LiMg3Ti2B12 (No. 183), compare: mixture
functional: LDA against the same mixture relaxed again
formation energy with respect to competing phases (LDA): 48 meV per atom